Simulation summary

Task: estimate the PBE result for monoclinic In3Au5Se4 (space group C2/m, #12).
Answer: volume of the conventional unit cell 652.2 Å³ and number of atoms in the cell 24

Task: estimate the r2SCAN result for PtAu2 (space group I4/mmm).
Answer: volume of the conventional unit cell (6 atoms) 100.2 Å³

Task: estimate the EAM (force field) result for orthorhombic Ta3MoCo2 (space group Fmm2, #42).
Answer: volume of the conventional unit cell 365.5 Å³, number of atoms in the cell 24 and volume per atom 15.23 Å³

Q: What does r2SCAN give for B2 WMo (space group Pm-3m)?
A: The volume of the conventional unit cell (2 atoms) is 31.40 Å³ and the volume per atom is 15.70 Å³.